{"compound": "CuMg2WO6", "space_group": "No. 14", "method": "r²SCAN+U", "field gradient Vzz (Cu) [×10²¹ V/m²]": -12.1, "field gradient's asymmetry (Cu)": 0.16, "quadrupole coupling size (Cu) [MHz]": 64.1, "highest NQR line (Cu) [MHz]": 32.2, "field gradient Vzz (Mg) [×10²¹ V/m²]": 1.38, "field gradient's asymmetry (Mg)": 0.74}
{"compound": "Cs2Mg2W3O12", "space_group": "P213", "method": "r²SCAN", "field gradient Vzz (W) [×10²¹ V/m²]": 8.36, "field gradient's asymmetry (W)": 0.76}
{"compound": "Ca2Pd3As2", "space_group": "No. 12", "method": "r²SCAN", "field gradient Vzz (Ca) [×10²¹ V/m²]": 1.91, "field gradient's asymmetry (Ca)": 0.28, "quadrupole coupling size (Ca) [MHz]": 1.89, "highest NQR line (Ca) [MHz]": 0.401, "field gradient Vzz (As) [×10²¹ V/m²]": -10.4, "field gradient's asymmetry (As)": 0.38}
{"compound": "La7AsP5", "space_group": "No. 63", "method": "r²SCAN+rVV10", "field gradient Vzz (As) [×10²¹ V/m²]": 5.98, "field gradient's asymmetry (As)": 0.70, "quadrupole coupling size (As) [MHz]": 44.9, "highest NQR line (As) [MHz]": 24.2}
{"compound": "BaCa3Ir", "space_group": "No. 194", "method": "r²SCAN", "field gradient Vzz (Ca) [×10²¹ V/m²]": -2.56, "quadrupole coupling size (Ca) [MHz]": 2.52, "highest NQR line (Ca) [MHz]": 0.528}
{"compound": "Ba2Cu2CoO2S2", "space_group": "No. 139", "method": "r²SCAN", "field gradient Vzz (Ba) [×10²¹ V/m²]": -6.95, "field gradient's asymmetry (Ba)": 0.27, "quadrupole coupling size (Ba) [MHz]": 39.7, "highest NQR line (Ba) [MHz]": 20.1, "field gradient Vzz (Cu) [×10²¹ V/m²]": 0.84, "field gradient's asymmetry (Cu)": 0.05}
{"compound": "γ-Ca3(PO4)2", "method": "r²SCAN", "field gradient Vzz (P) [×10²¹ V/m²]": -0.88, "field gradient's asymmetry (P)": 0.00}
{"compound": "Ba2(BO3)Br", "space_group": "No. 164", "method": "r²SCAN", "field gradient Vzz (B) [×10²¹ V/m²]": 2.68, "field gradient's asymmetry (B)": 0.00, "quadrupole coupling size (B) [MHz]": 2.63, "highest NQR line (B) [MHz]": 1.31, "field gradient Vzz (O) [×10²¹ V/m²]": -4.87, "field gradient's asymmetry (O)": 0.88}
{"compound": "Zr3Ni2In3", "space_group": "No. 189", "method": "r²SCAN", "field gradient Vzz (Zr) [×10²¹ V/m²]": 5.90, "field gradient's asymmetry (Zr)": 0.26, "quadrupole coupling size (Zr) [MHz]": 25.1, "highest NQR line (Zr) [MHz]": 7.44, "field gradient Vzz (Ni) [×10²¹ V/m²]": 1.42, "field gradient's asymmetry (Ni)": 0.00}
{"compound": "Tl2MnSiSe4", "space_group": "No. 121", "method": "r²SCAN+rVV10", "field gradient Vzz (Tl) [×10²¹ V/m²]": -6.29, "field gradient's asymmetry (Tl)": 0.46, "field gradient Vzz (Mn) [×10²¹ V/m²]": -3.30, "field gradient's asymmetry (Mn)": 0.00, "quadrupole coupling size (Mn) [MHz]": 26.4, "highest NQR line (Mn) [MHz]": 7.91}
{"compound": "InBi", "space_group": "Immm", "method": "r²SCAN+rVV10", "field gradient Vzz (In) [×10²¹ V/m²]": -5.27, "field gradient's asymmetry (In)": 0.55, "quadrupole coupling size (In) [MHz]": 98.3, "highest NQR line (In) [MHz]": 16.0, "field gradient Vzz (Bi) [×10²¹ V/m²]": 29.4, "field gradient's asymmetry (Bi)": 0.84}
{"compound": "Bi2Se2S", "space_group": "No. 71", "method": "r²SCAN+rVV10", "field gradient Vzz (Bi) [×10²¹ V/m²]": 11.2, "field gradient's asymmetry (Bi)": 0.04, "quadrupole coupling size (Bi) [MHz]": 115, "highest NQR line (Bi) [MHz]": 19.1, "field gradient Vzz (Se) [×10²¹ V/m²]": 13.4, "field gradient's asymmetry (Se)": 0.14}
{"compound": "Mg3RuPd2In3", "space_group": "No. 189", "method": "r²SCAN", "field gradient Vzz (In) [×10²¹ V/m²]": -12.6, "field gradient's asymmetry (In)": 0.04, "quadrupole coupling size (In) [MHz]": 234, "highest NQR line (In) [MHz]": 39.1}
{"compound": "Ba3YRh2O9", "space_group": "P-3m1", "method": "r²SCAN", "field gradient Vzz (Y) [×10²¹ V/m²]": -1.11, "field gradient's asymmetry (Y)": 0.00, "field gradient Vzz (Rh) [×10²¹ V/m²]": -0.40, "field gradient's asymmetry (Rh)": 0.00}
{"compound": "NaTiSn(PO4)3", "space_group": "No. 161", "method": "r²SCAN", "field gradient Vzz (Na) [×10²¹ V/m²]": -1.00, "field gradient's asymmetry (Na)": 0.00, "quadrupole coupling size (Na) [MHz]": 2.50, "highest NQR line (Na) [MHz]": 1.25, "field gradient Vzz (Ti) [×10²¹ V/m²]": -0.51, "field gradient's asymmetry (Ti)": 0.00}
{"compound": "Y2Rh3PdGa4", "space_group": "No. 115", "method": "r²SCAN", "field gradient Vzz (Y) [×10²¹ V/m²]": 2.87, "field gradient's asymmetry (Y)": 0.29, "field gradient Vzz (Pd) [×10²¹ V/m²]": 7.81, "field gradient's asymmetry (Pd)": 0.00, "quadrupole coupling size (Pd) [MHz]": 125, "highest NQR line (Pd) [MHz]": 37.4}
{"compound": "CaMg2Rh3O8", "space_group": "No. 160", "method": "r²SCAN", "field gradient Vzz (Ca) [×10²¹ V/m²]": 1.06, "field gradient's asymmetry (Ca)": 0.00, "quadrupole coupling size (Ca) [MHz]": 1.04, "highest NQR line (Ca) [MHz]": 0.224}
{"compound": "Ba5As2OSe", "space_group": "No. 36", "method": "r²SCAN+rVV10", "field gradient Vzz (O) [×10²¹ V/m²]": 1.43, "field gradient's asymmetry (O)": 0.51, "quadrupole coupling size (O) [MHz]": 0.883, "highest NQR line (O) [MHz]": 0.253, "field gradient Vzz (Se) [×10²¹ V/m²]": 0.95, "field gradient's asymmetry (Se)": 0.90}
{"compound": "CsH2ClF8", "space_group": "No. 2", "method": "r²SCAN", "field gradient Vzz (Cs) [×10²¹ V/m²]": -4.92, "field gradient's asymmetry (Cs)": 0.56, "quadrupole coupling size (Cs) [MHz]": 0.408, "highest NQR line (Cs) [MHz]": 0.085, "field gradient Vzz (H) [×10²¹ V/m²]": 3.94, "field gradient's asymmetry (H)": 0.01}
{"compound": "Cs2VCl4F2", "space_group": "C2/m", "method": "r²SCAN+U+rVV10", "field gradient Vzz (Cs) [×10²¹ V/m²]": 4.48, "field gradient's asymmetry (Cs)": 0.61, "quadrupole coupling size (Cs) [MHz]": 0.372, "highest NQR line (Cs) [MHz]": 0.077, "field gradient Vzz (V) [×10²¹ V/m²]": 0.30, "field gradient's asymmetry (V)": 0.41}
{"compound": "TlCuPaTe4", "space_group": "P21/m", "method": "r²SCAN+rVV10", "field gradient Vzz (Tl) [×10²¹ V/m²]": -8.36, "field gradient's asymmetry (Tl)": 0.53, "field gradient Vzz (Cu) [×10²¹ V/m²]": -3.12, "field gradient's asymmetry (Cu)": 0.36, "quadrupole coupling size (Cu) [MHz]": 16.6, "highest NQR line (Cu) [MHz]": 8.46}
{"compound": "LaGe3", "space_group": "No. 63", "method": "r²SCAN", "field gradient Vzz (La) [×10²¹ V/m²]": 3.66, "field gradient's asymmetry (La)": 0.53, "quadrupole coupling size (La) [MHz]": 18.2, "highest NQR line (La) [MHz]": 3.79}
{"compound": "Na2PbTeSe", "space_group": "No. 63", "method": "r²SCAN+rVV10", "field gradient Vzz (Te) [×10²¹ V/m²]": 26.0, "field gradient's asymmetry (Te)": 0.48, "field gradient Vzz (Se) [×10²¹ V/m²]": -13.0, "field gradient's asymmetry (Se)": 0.52}
{"compound": "Ba2CdGa7", "space_group": "P-4m2", "method": "r²SCAN", "field gradient Vzz (Ba) [×10²¹ V/m²]": 4.15, "field gradient's asymmetry (Ba)": 0.61, "quadrupole coupling size (Ba) [MHz]": 23.7, "highest NQR line (Ba) [MHz]": 12.5, "field gradient Vzz (Cd) [×10²¹ V/m²]": -7.79, "field gradient's asymmetry (Cd)": 0.00}
{"compound": "Zr2CuSb3", "space_group": "No. 115", "method": "r²SCAN", "field gradient Vzz (Zr) [×10²¹ V/m²]": -2.58, "field gradient's asymmetry (Zr)": 0.36, "quadrupole coupling size (Zr) [MHz]": 11.0, "highest NQR line (Zr) [MHz]": 3.21, "field gradient Vzz (Cu) [×10²¹ V/m²]": 4.40, "field gradient's asymmetry (Cu)": 0.00}
{"compound": "AgZnAlF6", "space_group": "No. 163", "method": "r²SCAN", "field gradient Vzz (Al) [×10²¹ V/m²]": 0.23, "field gradient's asymmetry (Al)": 0.00, "quadrupole coupling size (Al) [MHz]": 0.826, "highest NQR line (Al) [MHz]": 0.248, "field gradient Vzz (F) [×10²¹ V/m²]": -6.62, "field gradient's asymmetry (F)": 0.57}
{"compound": "RbCu4S3", "space_group": "No. 123", "method": "r²SCAN", "field gradient Vzz (Rb) [×10²¹ V/m²]": -2.54, "field gradient's asymmetry (Rb)": 0.00, "quadrupole coupling size (Rb) [MHz]": 8.20, "highest NQR line (Rb) [MHz]": 4.10, "field gradient Vzz (Cu) [×10²¹ V/m²]": -4.19, "field gradient's asymmetry (Cu)": 0.21}
{"compound": "Nb4C2AsP", "space_group": "P-6m2", "method": "r²SCAN", "field gradient Vzz (P) [×10²¹ V/m²]": -1.44, "field gradient's asymmetry (P)": 0.00}
{"compound": "LiMgRhF6", "space_group": "No. 102", "method": "r²SCAN", "field gradient Vzz (Li) [×10²¹ V/m²]": 0.032, "field gradient's asymmetry (Li)": 0.80, "quadrupole coupling size (Li) [MHz]": 0.031, "highest NQR line (Li) [MHz]": 0.017, "field gradient Vzz (Mg) [×10²¹ V/m²]": 0.59, "field gradient's asymmetry (Mg)": 0.56}
{"compound": "Y2TaRu3", "space_group": "No. 65", "method": "r²SCAN", "field gradient Vzz (Ta) [×10²¹ V/m²]": 1.33, "field gradient's asymmetry (Ta)": 0.14, "quadrupole coupling size (Ta) [MHz]": 102, "highest NQR line (Ta) [MHz]": 21.9}
{"compound": "scheelite-type EuVO4", "method": "r²SCAN", "field gradient Vzz (V) [×10²¹ V/m²]": 4.28, "field gradient's asymmetry (V)": 0.00, "quadrupole coupling size (V) [MHz]": 5.38, "highest NQR line (V) [MHz]": 1.15, "field gradient Vzz (O) [×10²¹ V/m²]": 2.89, "field gradient's asymmetry (O)": 0.70}
{"compound": "Ni3Ir2B2", "space_group": "No. 12", "method": "r²SCAN", "field gradient Vzz (B) [×10²¹ V/m²]": 0.56, "field gradient's asymmetry (B)": 0.29, "quadrupole coupling size (B) [MHz]": 0.545, "highest NQR line (B) [MHz]": 0.276}